## orthorhombic NbCoGe (niobium cobalt germanide) [Pnma, orthorhombic]
r2SCAN meta-GGA results
root-mean-square displacement of niobium atoms along a at 298 K: 0.058 Å
b-axis RMS displacement of Nb at 298 K: 0.067 Å
rms displacement of Nb along c at 298 K: 0.062 Å
root-mean-square displacement of cobalt atoms along a at 298 K: 0.064 Å
b-axis RMS displacement of Co at 298 K: 0.065 Å
rms displacement of Co along c at 298 K: 0.063 Å

## triclinic GaSe2 (gallium selenide) [P1, triclinic], N replacing Se, site 1a at 0.5 0.89 0.24
r²SCAN+rVV10 with HSE06 band edges results
remark: further charges may be stable
unpaired electron number in the q = 0 state: 1
unpaired electron number in the q = -1 state: 0.00

## Sr2Ir4ZnGa3 [P-4m2]
r2SCAN meta-GGA results
remark: metallic, and in good metals electrons carry most of the heat
ratio of bulk to shear moduli (K/G): 2.96
P-wave velocity V_P: 4.08 km s⁻¹
speed of sound (transverse waves): 1.97 km s⁻¹
mean sound speed: 2.21 km s⁻¹
θ_Debye: 247 K
minimum lattice thermal conductivity κ_min: 0.63 W/m·K

## monoclinic C12H9EuN2O8 [Cc, monoclinic]
r²SCAN+rVV10 results
ΔE_hull: 171 meV/atom
cohesive energy of the solid: 5.36 eV atom⁻¹
theoretical density: 2.33 g/cc

## Na2PdSe2 [Cmc21]
r2SCAN meta-GGA results
maximum polar LO phonon wavenumber: 249 cm⁻¹

## rhombohedral CaBi2Te4 (calcium bismuth telluride) [R-3m, rhombohedral]
r²SCAN+rVV10 results
r2SCAN phonon thermal conductivity in the a direction at room temperature from Boltzmann transport theory: 2.77 W/m·K
κ_lat,b (300 K, BTE, r2SCAN): 2.77 W/m·K
c-axis lattice thermal conductivity at room temperature from the Boltzmann transport equation with r2SCAN: 0.84 W/m·K
MFP below which phonons contribute 50% of κ_lat at room temperature (r²SCAN, BTE): 29.1 nm
mean κ_lat at room temperature with no phonon–isotope scattering (r2SCAN phonon BTE): 2.14 W/m·K
τ_4ph⁻¹/τ_tot⁻¹ for heat-carrying modes (r2SCAN-BTE, T = 300 K): 9.0 %

## CaAu2Sn [P63/mmc]
r2SCAN meta-GGA results
formation enthalpy: -0.62 eV atom⁻¹

## rhombohedral MgNiBr4 (magnesium nickel bromide) [R-3m, rhombohedral]
HSE06 with spin-orbit coupling where it matters, over all directions results
remark: without spin-orbit coupling
electron effective mass: 2.29 m_e

## NiInF6 [R-3]
r2SCAN meta-GGA results
mean atomic volume: 12.8 Å3/atom

## cubic Ti-Fe-Ir-Sn compound TiFeIrSn [F-43m, cubic]
r2SCAN meta-GGA results
N(E_F) including spin-orbit coupling: 0.35 per eV per atom

## FeRh2Pt [P4/mmm]
r2SCAN meta-GGA results
remark: metallic, and in good metals electrons carry most of the heat
ratio of bulk to shear moduli (K/G): 1.96
P-wave velocity V_P: 5.52 km s⁻¹
speed of sound (transverse waves): 3.04 km s⁻¹
mean sound speed: 3.39 km s⁻¹
θ_Debye: 420 K
minimum lattice thermal conductivity κ_min: 1.1 W/m·K

## rhombohedral Ti5CO2N2 [R-3m, rhombohedral]
r2SCAN meta-GGA results
main component V_zz of the EFG tensor at C: 0.34 ×10²¹ V/m²
quadrupole asymmetry parameter for carbon: 0.00
main component V_zz of the EFG tensor at O: -0.15 ×10²¹ V/m²
quadrupole asymmetry parameter for oxygen: 0.00
magnitude of C_Q(O): 0.092 MHz
highest nuclear quadrupole resonance frequency of oxygen: 0.028 MHz